Crystal & Functional & Spin moment of nickel [μ_B] \\
\hline
rhombohedral Ni3S2 & LDA & 0.00 \\